First-principles data

Q: What does r2SCAN give for Cu4Au (space group Immm)?
A: The E<sub>f</sub> is -0.01 eV atom⁻¹.

Q: What does r2SCAN give for CaMgNiH4 (space group P213) (remark: signs depend on the cell's orientation)?
A: The ionic Pockels coefficient r41 is -4.45 pm/V.

Q: What does r2SCAN give for hexagonal TaNi<sub>6</sub>Al (space group #194)?
A: The ε′(633 nm) is 5.0 and the ε<sub>2</sub> at 633 nm is 36.

Q: What does r2SCAN give for hexagonal Zr<sub>2</sub>Mn<sub>3</sub>Al (space group #194)?
A: The average volume per atom is 16.9 Å³ per atom.

Q: What does the study of a defect (r2SCAN, against HSE06's band edges) give for a rhodium interstitial in rhombohedral Sc<sub>3</sub>RhO<sub>6</sub> (space group #148)?
A: The energy of formation of the defect with the Fermi energy at the gap centre, in the growth limit that favours it is 5.16 eV, the interstitial formation energy at mid-gap (elemental reference) is 5.16 eV and the E<sub>form</sub> (lowest-energy defect site, midgap E<sub>F</sub>, growth conditions favouring the defect) is 5.16 eV.

Q: What does PET-OMat-S (machine-learned potential) give for tetragonal Gd<sub>2</sub>NiAl<sub>4</sub>Si<sub>2</sub> (space group #139)?
A: The average volume per atom is 18.3 Å³ per atom.

Q: What does HSE06 with spin–orbit coupling give for electron carriers in orthorhombic La<sub>4</sub>O<sub>4</sub>Se<sub>3</sub> (space group #38)?
A: The thermopower S with 1e+18 carriers/cm³ at 900 K is -646 μV/K, the thermopower S with 1e+19 carriers/cm³ at 900 K is -449 μV/K, the thermopower S with 1e+20 carriers/cm³ at 900 K is -259 μV/K and the thermopower S with 1e+21 carriers/cm³ at 900 K is -93 μV/K.

Task: estimate the vdW-DF3-opt1 result for monoclinic AgAuBaF6 (space group C2, monoclinic) ([001], [010] shear strain component = +2.25%).
Answer: theoretical E<sub>g</sub> (direct) 0.411 eV

Task: estimate the r2SCAN result for Ba9Ca3La4Fe8O30 (space group P1).
Answer: magnetic ordering temperature in the mean-field approximation 349 K and Θ<sub>CW</sub> -335 K

Q: What does r2SCAN+rVV10 give for triclinic C<sub>16</sub>H<sub>18</sub>NPS<sub>2</sub> (space group #2)?
A: The principal EFG component V<sub>zz</sub> at the P site is 2.15 ×10²¹ V/m², the quadrupole asymmetry parameter for phosphorus is 0.24, the principal EFG component V<sub>zz</sub> at the N site is -4.84 ×10²¹ V/m², the quadrupole asymmetry parameter for nitrogen is 0.34, the magnitude of C<sub>Q</sub>(N) is 2.39 MHz and the highest pure quadrupole resonance frequency of nitrogen is 2.00 MHz.

Task: estimate the PBEsol result for tetragonal CoNi<sub>5</sub>Si<sub>3</sub> (space group #119) (at the lattice parameters of CoPt<sub>5</sub>Si<sub>3</sub>).
Answer: C33 97.17 GPa, C44 42.84 GPa, Poisson's ratio (Voigt–Reuss–Hill average) 0.284, longitudinal sound velocity v<sub>l</sub> (polycrystalline) 4.464 km s⁻¹, transverse sound velocity v<sub>t</sub> of the polycrystalline aggregate 2.451 km s⁻¹ and Θ<sub>D</sub> (elastic) 332.6 K

Task: estimate the MACE-MPA-0 (machine-learned potential) result for trigonal RuNiCu (space group #156).
Answer: softest optical mode frequency at q = 0 (negative if unstable) 110.5 cm⁻¹

Q: What does HSE06 with spin–orbit coupling give for electron carriers in triclinic ordered Hf<sub>0.75</sub>Zr<sub>0.25</sub>O<sub>2</sub> (space group #1)?
A: The maximum S²σ/τ at 300 K is 12 ×10¹⁰ W/(m K² s), the maximum S²σ/τ at 600 K is 28 ×10¹⁰ W/(m K² s) and the maximum S²σ/τ at 900 K is 39 ×10¹⁰ W/(m K² s).

Task: estimate the r2SCAN+rVV10 result for a Pm-3m TmAu(110)/F-43m ScPdSb(110) junction.
Answer: shortest interatomic distance across the interface 2.79 angstrom and interfacial dipole energy -0.544 eV

Task: estimate the r2SCAN result for Sr4ZnIn3 (space group P4/mmm).
Answer: spectral width of the hyperbolic regime 0.00 eV and average imaginary part of the interband relative permittivity (800–2500 nm) 21

Q: What does HSE06 give for the (010) surface of C8H10K2N2Zn (space group C2/c) (ending in 2 H over half a plane of H and 2 C, from the bulk band edges)?
A: The surface ionization potential is 6.26 eV.

Task: estimate the PBEsol result for beta′-MoO<sub>3</sub> (-1% (001) biaxial strain).
Answer: ΔE vs. the undeformed cell 0.781 meV per atom and avg. in-plane stress (+ = tension) -0.973 GPa

Q: What does r2SCAN give for orthorhombic ZrPd<sub>6</sub>Cu<sub>5</sub> (space group #65)?
A: The spectral reflectance R(λ) at 450 nm is 62 %, the spectral reflectance R(λ) at 550 nm is 58 %, the spectral reflectance R(λ) at 633 nm is 60 % and the spectral reflectance R(λ) at 650 nm is 60 %.

Q: What does rVV10 give for ZrSe3 (space group P21/m) (-3% biaxial strain in the (001) plane)?
A: The softest optical mode frequency at q = 0 (negative if unstable) is 33.45 cm⁻¹.

Q: What does r2SCAN+U give for BaNi3(CO3)4 (space group R32)?
A: The magnitude of C<sub>Q</sub>(Ni) is 5.79 MHz and the highest pure quadrupole resonance frequency of nickel is 2.90 MHz.

Q: What does r2SCAN+rVV10 give for orthorhombic BaZnMnTe<sub>3</sub> (space group #63)?
A: The average volume per atom is 29.9 Å³ per atom.

Task: estimate the r2SCAN result for an orthorhombic HfCuGe(1 0 0) slab (space group #62) (top layer half a layer of Hf, then Hf).
Answer: work function 3.45 eV

Q: What does r2SCAN give for alpha-TiO (remark: the magnetic order is undecided)?
A: The net magnetization is 0.00 μB per atom.

Q: What does HSE06 with spin–orbit coupling give for electron carriers in elpasolite-type (NH<sub>4</sub>)<sub>2</sub>NaGaF<sub>6</sub>?
A: The thermopower S with 1e+18 carriers/cm³ at 600 K is -504 μV/K, the thermopower S with 1e+19 carriers/cm³ at 600 K is -308 μV/K and the thermopower S with 1e+20 carriers/cm³ at 600 K is -132 μV/K.